DFT results

r²SCAN+rVV10 gives Zr2S3 (space group R-3m) a plasma frequency along the a axis of 3.57 eV, a plasma frequency along the b axis of 3.57 eV, an ω_p,c of 0.97 eV and a largest plasma energy ħω_p along any direction of 3.57 eV. r²SCAN+rVV10 predicts that ZrMnAl (space group Amm2) has a plasma frequency along the a axis of 1.79 eV, a plasma frequency along the b axis of 2.29 eV, an ω_p,c of 2.20 eV, a largest plasma energy ħω_p along any direction of 2.29 eV and a difference in squared plasma frequency (majority spin minus minority spin) of 1.6 eV².